DFT results

compound	space group	functional	result
tetragonal intermetallic Mg3AgCu2	P4/mmm	r²SCAN+SOC	cell volume 96.86 Å³; number of formula units Z 1
tetragonal intermetallic InGa2	I4/mmm	DFT-PBEsol	volume of the unit cell (6 atoms) 122.3 Å³